Computed values

[r2SCAN+rVV10 with HSE06 band edges] monoclinic PdGeO4 (C2/m, monoclinic), point defect Al_Ge: (+/0) level relative to the valence band maximum = 0.78 eV, (+/0) level's depth below the conduction band minimum = 2.33 eV, (0/-) level relative to the valence band maximum = 1.24 eV, (0/-) level's depth below the conduction band minimum = 1.87 eV
[PBE0] α-alumina (R-3c, rhombohedral), (Cl_O + O_i) complex (remark: at or just beyond a band edge in HSE06): (-/3-) level relative to the valence band maximum = 8.63 eV, (-/3-) level's depth below the conduction band minimum = 0.23 eV